compound & space group & functional & constant-volume heat capacity at 50 K [J/(mol K)] & constant-volume heat capacity at 100 K [J/(mol K)] & constant-volume heat capacity at 200 K [J/(mol K)] & constant-volume heat capacity at 298 K [J/(mol K)] & constant-volume heat capacity at 600 K [J/(mol K)] & constant-volume heat capacity at 1000 K [J/(mol K)] \\
\hline
La2TiO5 & Pnma & DFT-r2SCAN & 28.8 & 72.8 & 132.0 & 160.0 & 187.2 & 195.2 \\
BiSbTe3 & #11 & r2SCAN+rVV10 & 79.0 & 109.5 & 120.5 & 123.0 & 124.0 & 124.5 \\
Ag2Bi2Al2S3Cl8 & P-62c & r2SCAN+rVV10 & 170 & 267 & 354 & 386 & 413 & 420 \\
Na2SnF6 & #136 & DFT-r2SCAN & 44.1 & 101.7 & 164.7 & 190.8 & 215.1 & 220.5 \\
MgMnIn4Se8 & #160 & r2SCAN+rVV10 & 133 & 249 & 318 & 335 & 346 & 347 \\
Sc6Sn2O & #164 & DFT-r2SCAN & 50.4 & 129.6 & 189.9 & 207.9 & 219.6 & 223.2 \\
SrAg2 & #74 & DFT-r2SCAN & 44.1 & 64.5 & 72.0 & 73.5 & 74.4 & 74.7 \\
CuIn2S4 & #82 & DFT-r2SCAN & 55.3 & 100.8 & 146.3 & 160.3 & 170.8 & 173.6 \\